La₂Rb₂SSe₃ (space group P3m1, No. 156) / HSE06 / unit-cell volume (8 atoms): 266.5 Å³ / volume per atom: 33.31 Å³
LiBO2 (space group P21/c) / r2SCAN+rVV10 / unit-cell volume (16 atoms): 143.0 Å³
Ca₄O₅Pb (space group C2/m, No. 12) / HSE06 / unit-cell volume (Z = 2): 292.0 Å³ / volume per atom: 14.60 Å³
Co₄FeGe₃ (space group P4/mmm, No. 123) / r²SCAN / volume of the conventional unit cell: 95.92 Å³ / number of atoms in the cell: 8
BNaO₈Si₃ (space group P1̄, No. 2) / LDA / unit-cell volume (Z = 2): 285.2 Å³
rock-salt hafnium nitride (space group Fm3̄m, No. 225) / LDA / volume of the unit cell (8 atoms): 89.19 Å³ / volume per atom: 11.15 Å³
Ag₇LuO₁₂ (space group Im3̄, No. 204) / r²SCAN / unit cell volume (Z = 2): 474.6 Å³
WCrCoIr (space group Pmmm) / r²SCAN / volume of the conventional unit cell: 52.64 Å³ / number of atoms in the cell: 4 / volume per atom: 13.16 Å³
MgReS4 (space group Cmmm) / PET-OMat-S (machine-learned potential) / unit cell volume (12 atoms): 247.7 Å³ / volume per atom: 20.64 Å³
MgCdTe2 (space group Cm) / PBEsol+D3(BJ) / volume of the unit cell (16 atoms): 517.4 Å³
As₂Bi₃Se₂ (space group P1̄, No. 2) / PET-MAD-S 1.6 (machine-learned potential) / unit cell volume (Z = 1): 205.9 Å³
gadolinium orthoferrite (GdFeO₃) (space group P6₃cm, No. 185) / r2SCAN+U / unit-cell volume (30 atoms): 387.6 Å³ / volume per atom: 12.92 Å³
CuZr (space group P6̄m2, No. 187) / PBEsol / unit cell volume (Z = 1): 34.38 Å³
Au₂GePd₈ (space group C2/m, No. 12) / r²SCAN / unit cell volume: 338.8 Å³ / number of formula units Z: 2 / volume per atom: 15.40 Å³
AgAs₄Ba₄Cu₂Li (space group Cm, No. 8) / r²SCAN / cell volume V: 736.6 Å³ / number of formula units Z: 2
Pt₅ScSi (space group P4/mmm, No. 123) / r2SCAN+SOC / unit cell volume (Z = 1): 109.2 Å³ / volume per atom: 15.60 Å³